First-principles data

Calculations on lithium silicofluoride (Li2SiF6) [#225] with PBE0 yield a unit cell volume of 391.0 Å³ and a number of atoms in the cell of 36. Calculations on BiIr2O7 [P2/c] with r2SCAN+rVV10 yield a unit cell volume (Z = 2) of 228.2 Å³ and a volume per atom of 11.41 Å³.